Computed values

Ti2CrPt (space group #123), (1 0 0) slab, terminated by a half-occupied layer of Ti, with CrPt beneath
functional: r2SCAN
surface energy per unit area: 2.22 J/m²

Ca4Mg3H14 (space group #189), (10-12) slab
functional: r2SCAN
surface energy per unit area: 0.68 J/m²

Zr3TlS (space group #63), (1 3 0) slab
functional: r2SCAN
surface energy per unit area: 1.10 J/m²

In2O3 (space group Pbcn), (100) surface, ending in O over In
functional: r2SCAN
surface energy per unit area: 1.28 J/m²